Zn₅Cu₆Ti (Cmmm, No. 65) by DFT (r2SCAN) => interband ε2 (0.5 eV) 59, interband ε2 (0.75 eV) 49, interband ε2 (1 eV) 45, interband ε2 (1.25 eV) 37, interband ε2 (1.5 eV) 36, interband ε2 (2 eV) 33
Pt₂Rh₄Zr₂B (I4/mmm, No. 139) by DFT (r2SCAN) => interband ε2 (3 eV) 28, interband ε2 (5 eV) 10
Ga₂Ru₂Sc (P4/mbm, No. 127) by DFT (r2SCAN) => interband ε2 (0.5 eV) 29, interband ε2 (0.75 eV) 33, interband ε2 (1 eV) 45, interband ε2 (1.25 eV) 32, interband ε2 (1.5 eV) 29, interband ε2 (2 eV) 24
AuY₄C₂S (P6̄m2, No. 187) by DFT (r2SCAN) => interband ε2 (0.5 eV) 3.9, interband ε2 (0.75 eV) 6.6, interband ε2 (1 eV) 5.7, interband ε2 (1.25 eV) 3.9, interband ε2 (1.5 eV) 11, interband ε2 (2 eV) 11
chromium germanium carbide MAX phase by DFT (r2SCAN) => interband ε2 (0.5 eV) 33, interband ε2 (0.75 eV) 27, interband ε2 (1 eV) 32, interband ε2 (1.25 eV) 26, interband ε2 (1.5 eV) 27, interband ε2 (2 eV) 20
Fe₂YGe₂ (I4/mmm, No. 139) by DFT (r2SCAN) => interband ε2 (3 eV) 10, interband ε2 (5 eV) 9.4
InCuNiZr (F4̄3m, No. 216) by DFT (r2SCAN) => interband ε2 (3 eV) 15, interband ε2 (5 eV) 9.9
NiCrB (C2/m, No. 12) by DFT (r2SCAN) => interband ε2 (3 eV) 16, interband ε2 (5 eV) 8.4
CuHf₃C (Cmcm, No. 63) by DFT (r2SCAN) => interband ε2 (0.5 eV) 48, interband ε2 (0.75 eV) 41, interband ε2 (1 eV) 32, interband ε2 (1.25 eV) 32, interband ε2 (1.5 eV) 26, interband ε2 (2 eV) 16
HfZrCuZn (F-43m) by DFT (r2SCAN) => interband ε2 (3 eV) 13, interband ε2 (5 eV) 9.1
Ga₄AgIr (Cmmm, No. 65) by DFT (r2SCAN) => interband ε2 (3 eV) 12, interband ε2 (5 eV) 10
Sn₂AlPd₄Ca (R3̄m, No. 166) by DFT (r2SCAN) => interband ε2 (3 eV) 6.8, interband ε2 (5 eV) 6.1